Simulation summary

SrLaAg2P2 in P-3m1, trigonal / DFT-HSE06 / cell volume (Z = 1): 137.7 Å³ / volume per atom: 22.95 Å³
CuAsS in Imm2 / DFT-r2SCAN / unit cell volume (Z = 4): 231.4 Å³ / volume per atom: 19.28 Å³
SrZnSi2N4 in I-4 / PET-MAD-S 1.6 (machine-learned potential) / unit cell volume: 189.0 Å³ / number of formula units Z: 2
cubic perovskite strontium tin oxide / DFT-PBEsol / volume of the unit cell (5 atoms): 67.19 Å³
NaAlSe2 in I-42d, tetragonal / N12 / cell volume V (16 atoms): 411.0 Å³ / volume per atom: 25.69 Å³
EuLu6ZrMo12O48 in P1, triclinic / DFT-r2SCAN / conventional cell volume (68 atoms): 1362 Å³
chromium mononitride in I4/mmm, tetragonal / DFT-PBEsol / cell volume V (Z = 2): 33.78 Å³ / volume per atom: 8.444 Å³
Li3LaAs2 in P-3m1, trigonal / PET-MAD-S 1.6+D3(BJ) (machine-learned potential) / cell volume (Z = 1): 112.0 Å³ / volume per atom: 18.67 Å³
Ag2CuO4 in P21, monoclinic / r²SCAN+U / cell volume V (14 atoms): 169.4 Å³
Sr6AsPSb2 in Pmm2, orthorhombic / DFT-r2SCAN / conventional cell volume: 351.3 Å³ / number of formula units Z: 1 / volume per atom: 35.13 Å³
CSi3 in P3m1, trigonal / DFT-r2SCAN / unit-cell volume (Z = 3): 177.0 Å³
Mg2CdZnSe4 in Cm, monoclinic / DFT (LDA) / cell volume: 399.0 Å³ / number of formula units Z: 2